DFT results

| Compound | Space group | Case | Method | Remark | Result |
|---|---|---|---|---|---|
| β-Ga2O3/β-Al0.5In0.25Ga1.25O3, pseudomorphic on β-Al0.5In0.25Ga1.25O3(010) | - | - | a dielectric-dependent hybrid + spin-orbit coupling | - | electron barrier from the first layer into the second 0.234 eV; computed first layer's gap 4.993 eV; computed second layer's gap 5.135 eV |
| RbMnSeCl6 | P1 | - | r2SCAN+U+rVV10 | - | field gradient Vzz (Rb) 2.16 ×10²¹ V/m²; field gradient's asymmetry (Rb) 0.77; quadrupole coupling size (Rb) 6.97 MHz; highest NQR line (Rb) 3.81 MHz; field gradient Vzz (Mn) 2.01 ×10²¹ V/m²; field gradient's asymmetry (Mn) 0.39 |
| RbAsClF3 | P-1 | - | r²SCAN | - | energy above hull 0.0 meV/atom; cohesive energy 3.56 eV/atom; density 3.39 g/cm³ |
| C18H15CrNO3 | P-1 | H vacancy, site 2i at 0.18 0.81 0.85, in equilibrium with the phases into which the crystal would decompose | r2SCAN+rVV10 with HSE06 band edges | further charges may be stable | formation energy with Fermi level in mid gap 2.09 eV |
| Ca3BN3 | P4/mmm | - | HSE | - | lowest optical phonon at the zone centre (negative if imaginary) 109.6 cm⁻¹ |
| Fe2Ni9Sn intermetallic | P4/mmm | - | r²SCAN | - | bulk modulus 200 GPa |
| Y2ScCBi | P4/mmm | - | r²SCAN | - | unscreened plasma energy of free electrons 3.55 eV; lowest plasmon 14.89 eV; sunlight absorbed by an opaque piece 52 %; daylight through a 10 nm film 48 %; width of hyperbolic range 0.00 eV; mean interband ε2 from 800 to 2500 nm 18 |
| CsScS2 | P63/mmc | -1.5% uniaxial strain along [1-100] | HISS | - | lowest optical phonon at the zone centre (negative if imaginary) 49.48 cm⁻¹ |
| LaPd4Zn6 intermetallic | P-6m2 | - | r²SCAN | - | nearest neighbours (Pd–Zn) 2.55 Å; nearest neighbours (La–Pd) 3.25 Å |
| Al2HfO5 glass | - | silicon replacing oxygen (Si(O)), site average | HSE | this method missed its lab check; a learned potential made the glass; only 2 of 6 sites gave a value | vertical level above valence band (charge +2 to +1) 5.36 eV; vertical level below conduction band (charge +2 to +1) 0.16 eV |
| KCeMo2O8 | P-3m1 | - | r2SCAN+U | - | energy above hull 50 meV/atom; density 3.47 g/cm³ |
| ZrPd4In3 intermetallic | P4/mmm | - | r²SCAN | - | permittivity at 633 nm (ε1) 5.8; permittivity at 633 nm (ε2) 13 |
| Y2Pt3Zn intermetallic | Fmmm | - | r²SCAN | - | colour CIELAB (L*) 75; colour CIELAB (a*) 0.00; colour CIELAB (b*) 0.00; colour CIELAB (C*) 0.00 |
| CaS2O3·6H2O | P-1 | electron transport | r2SCAN + spin-orbit coupling | - | highest power factor over relaxation time (300 K) 3.6 ×10¹⁰ W/(m K² s); highest power factor over relaxation time (600 K) 7.4 ×10¹⁰ W/(m K² s); highest power factor over relaxation time (900 K) 8.4 ×10¹⁰ W/(m K² s) |
| cadmium magnesium zinc telluride (Cd2Mg3ZnTe6) | P1 | - | PBEsol+U | - | hole mass (harmonic mean over directions) 0.283 m_e |
| lanthanum telluride (LaTe3) | Cmcm | electron transport | HSE06 + spin-orbit coupling | - | Seebeck coefficient at 900 K (doping 1e+20 per cm³) -1 μV/K; Seebeck coefficient at 900 K (doping 1e+21 per cm³) -1 μV/K |